Formula  Symmetry  Functional  Result
RhSn₄  P4/nbm  r2SCAN meta-GGA  unit-cell volume (10 atoms) 232.8 Å³
AsSe2  C2/m  DFT-LDA  unit-cell volume 287.5 Å³; number of formula units Z 4
ordered In₀.₇₅Ga₀.₂₅P  Pmm2  PET-OMAD-S+D3(BJ) (machine-learned potential)  unit-cell volume 186.5 Å³; number of atoms in the cell 8
K₃Pr₂HoSe₆  C2/m  r2SCAN+rVV10  unit-cell volume 721.0 Å³; number of formula units Z 2